{"formula": "Ga4TeSe2S", "sg": "#156", "xc": "PBE+D3(BJ)", "conventional cell volume (8 atoms) [Å³]": 200.7}